DFT results

DFT-r2SCAN gives Cs2HfWB2O9 (C2221) (remark: without LO-TO splitting) a highest Γ-point phonon frequency of 1350 cm^-1. DFT-r2SCAN predicts that Sc$_2$GeTe (P6$_3$/mmc) (uniaxial [11$\bar{2}$0] strain of +3.6%, laterally clamped) (remark: without LO-TO splitting) has a highest Γ-point phonon frequency of 260 cm^-1. DFT-r2SCAN predicts that ScBa$_2$O$_3$ (Immm) (uniaxial [001] strain of +1.5%, laterally clamped) (remark: without LO-TO splitting) has a highest Γ-point phonon frequency of 441 cm^-1. DFT-PBEsol predicts that In2B2P3As (P3m1) (remark: doubtful: it relaxed to a cell whose proportions differ from the given one's by over 8%; without LO-TO splitting) has a highest Γ-point phonon frequency of 831 cm^-1. r2SCAN+D3(BJ) predicts that Hf$_3$SSe$_4$Te (P3m1) (-0.5% uniaxial strain parallel to [11$\bar{2}$0]) (remark: without LO-TO splitting) has a highest Γ-point phonon frequency of 300 cm^-1. MACE-MPA-0 (machine-learned potential) gives GaZn$_3$Pd$_3$Ba$_3$Si$_2$ (Cm) (remark: without LO-TO splitting) a highest Γ-point phonon frequency of 274 cm^-1. BEEF-vdW predicts that MnNb$_4$ (I4/m) (remark: without LO-TO splitting) has a highest Γ-point phonon frequency of 248 cm^-1. HSE12 gives Li$_2$CsSb (Fm$\bar{3}$m) (remark: without LO-TO splitting) a highest Γ-point phonon frequency of 191 cm^-1. DFT-HSE06 gives BiVO$_5$ (C2/c) (lattice parameters set to VSbO$_5$ values) (remark: without LO-TO splitting) a highest Γ-point phonon frequency of 965 cm^-1. DFT-r2SCAN predicts that KSrBe2(BO3)2F (P63/m) (remark: without LO-TO splitting) has a highest Γ-point phonon frequency of 1270 cm^-1. DFT-r2SCAN gives FeB$_2$ (Pnma) (remark: without LO-TO splitting) a highest Γ-point phonon frequency of 947 cm^-1. DFT-HSE06 predicts that ScGaSrS$_4$ (P4/nbm) (remark: without LO-TO splitting) has a highest Γ-point phonon frequency of 424 cm^-1. DFT-PBEsol gives Co$_4$IrSc (F$\bar{4}$3m) (remark: without LO-TO splitting) a highest Γ-point phonon frequency of 360 cm^-1. PET-OMat-S (machine-learned potential) gives Hg$_5$MgSe$_4$Te$_2$ (P3m1) (lattice parameters set to MgCd$_5$Se$_4$Te$_2$ values) (remark: without LO-TO splitting) a highest Γ-point phonon frequency of 243 cm^-1. PET-OMat-S (machine-learned potential) gives AlCuAgLu (F$\bar{4}$3m) (remark: without LO-TO splitting) a highest Γ-point phonon frequency of 196 cm^-1. PET-OMat-S (machine-learned potential) predicts that AlIn$_3$N$_2$As$_2$ (Cm) (remark: without LO-TO splitting) has a highest Γ-point phonon frequency of 570 cm^-1. DFT-PBEsol predicts that Mo$_6$NbTa (P4/mmm) (remark: without LO-TO splitting) has a highest Γ-point phonon frequency of 261 cm^-1. DFT-r2SCAN gives Cd2Zn3S3Se2 (Imm2) (+2% biaxial strain in the (010) plane) (remark: without LO-TO splitting) a highest Γ-point phonon frequency of 302 cm^-1. DFT-r2SCAN gives ZnHg$_4$SeTe$_4$ (R3m) (remark: without LO-TO splitting) a highest Γ-point phonon frequency of 178 cm^-1. r2SCAN+U predicts that CrP2O7 (P21) (remark: without LO-TO splitting) has a highest Γ-point phonon frequency of 1232 cm^-1. PET-OMat-S (machine-learned potential) gives WMnNiAl (F-43m) (remark: without LO-TO splitting) a highest Γ-point phonon frequency of 319 cm^-1. SevenNet-l3i5 (machine-learned potential) gives SnCd$_2$GeAs$_4$ (I$\bar{4}$2m) (remark: without LO-TO splitting) a highest Γ-point phonon frequency of 224 cm^-1. PET-OMAD-S (machine-learned potential) gives CdMgSTe (Pmm2) (remark: without LO-TO splitting) a highest Γ-point phonon frequency of 317 cm^-1. r2SCAN+rVV10 gives ZrAg$_2$BaS$_4$ (I222) (remark: without LO-TO splitting) a highest Γ-point phonon frequency of 357 cm^-1. DFT-r2SCAN predicts that HfTa2O7 (Pnna) (remark: without LO-TO splitting) has a highest Γ-point phonon frequency of 953 cm^-1. N12 gives AlGa$_2$ScN$_4$ (Pmm2) (remark: without LO-TO splitting) a highest Γ-point phonon frequency of 730 cm^-1. MACE-MPA-0+D3(BJ) (machine-learned potential) gives Ga$_2$GeSe (I$\bar{4}$2d) (under 8 GPa) (remark: without LO-TO splitting) a highest Γ-point phonon frequency of 314 cm^-1. DFT-r2SCAN gives AlCa$_3$N$_3$ (Cmce) (remark: without LO-TO splitting) a highest Γ-point phonon frequency of 679 cm^-1. PET-OMAD-S (machine-learned potential) gives AlNa$_2$H$_5$ (P4/mmm) (remark: without LO-TO splitting) a highest Γ-point phonon frequency of 1893 cm^-1. DFT-PBEsol predicts that Hf$_2$BaAs$_2$ (I4/mmm) (remark: without LO-TO splitting) has a highest Γ-point phonon frequency of 212 cm^-1. GFN1-xTB (tight binding) predicts that Al$_5$InP$_6$ (C222) (remark: without LO-TO splitting) has a highest Γ-point phonon frequency of 395 cm^-1. DFT-PBEsol gives Hg$_2$Cd$_2$SeTe$_3$ (R3m) (remark: without LO-TO splitting) a highest Γ-point phonon frequency of 177 cm^-1.